Computed values

r2SCAN meta-GGA run on monoclinic TaSiO4 (P21) finished: volume of the conventional unit cell (48 atoms) = 604.3 Å³
SevenNet-0 (machine-learned potential) run on BeCd3HgS5 (P1) finished: unit-cell volume = 234.0 Å³, number of formula units Z = 1
r2SCAN meta-GGA run on tetragonal Hg3WN4 (I-42m) finished: volume of the unit cell (16 atoms) = 258.9 Å³
r²SCAN+D3 run on perovskite BaZrS3 finished: unit cell volume (Z = 4) = 496.2 Å³
r2SCAN meta-GGA run on trigonal Cd2HgSTe2 (P3m1) finished: unit-cell volume (Z = 1) = 191.2 Å³, volume per atom = 31.86 Å³
SevenNet-0 (machine-learned potential) run on HfZr3InBi (Amm2) finished: cell volume V (Z = 2) = 277.9 Å³, volume per atom = 23.16 Å³
HSE06 hybrid DFT run on orthorhombic BaHfRhP2 (F222) finished: unit cell volume = 438.9 Å³, number of atoms in the cell = 20
r²SCAN+rVV10 run on tetragonal Cs2ZnPdF6 (I4/mmm) finished: cell volume (20 atoms) = 335.4 Å³
MS-B86bl run on tetragonal ZnHfN2 (I-42d) finished: conventional cell volume = 217.8 Å³, number of formula units Z = 4
r2SCAN meta-GGA run on cubic YPd2 (Fd-3m) (remark: doubtful: two programs disagree under PBEsol) finished: cell volume V = 448.8 Å³, number of formula units Z = 8, volume per atom = 18.70 Å³
PET-OMAD-S (machine-learned potential) run on Ag2Bi (R-3m) finished: unit cell volume (hexagonal axes) = 193.1 Å³, number of formula units Z = 3
GGA-PBEsol run on orthorhombic ordered TiGa0.5Al0.5 (Pmmm) finished: conventional cell volume = 62.13 Å³, number of atoms in the cell = 4, volume per atom = 15.53 Å³
WC run on rhombohedral Ba3Ta2O8 (R-3m) finished: conventional cell volume (hexagonal axes, 39 atoms) = 666.5 Å³, volume per atom = 17.09 Å³
GGA-PBEsol run on Cr5Ni3 (Cmmm) finished: unit cell volume = 173.1 Å³, number of formula units Z = 2, volume per atom = 10.82 Å³
r2SCAN meta-GGA run on monoclinic Ag2CdSnSe3Te (Cm) finished: cell volume (Z = 2) = 470.4 Å³
r²SCAN+rVV10 run on tetragonal NpCl4 (I41/amd) finished: conventional cell volume (Z = 4) = 511.4 Å³
MACE-MPA-0 (machine-learned potential) run on orthorhombic PbSi5 (Fmm2) finished: conventional cell volume = 1200 Å³, number of atoms in the cell = 48
r2SCAN meta-GGA run on orthorhombic Ba2PdGa5 (Cmcm) finished: volume of the unit cell (Z = 4) = 761.0 Å³
r²SCAN+rVV10 run on orthorhombic Fe2Ga2Te5 (Pmn21) finished: conventional cell volume (Z = 4) = 1022 Å³
PET-MAD-S 1.6+D3(BJ) (machine-learned potential) run on Cu2TiF6 (P-31m) finished: unit cell volume = 105.3 Å³, number of atoms in the cell = 9
r2SCAN meta-GGA run on orthorhombic Mn5Ga3Ge2 (Cmcm) finished: unit cell volume (40 atoms) = 611.2 Å³, volume per atom = 15.28 Å³
GGA-PBEsol run on tetragonal BaCaCuZn4Ge3 (P-4m2) finished: unit cell volume (20 atoms) = 384.1 Å³, volume per atom = 19.20 Å³
r2SCAN meta-GGA run on rhombohedral TlCrS2 (R-3m) finished: unit cell volume (hexagonal axes) = 249.1 Å³, number of formula units Z = 3, volume per atom = 20.76 Å³
PET-MAD-S 1.6 (machine-learned potential) run on orthorhombic ZrAgIn (Cmcm) finished: unit cell volume = 243.3 Å³, number of atoms in the cell = 12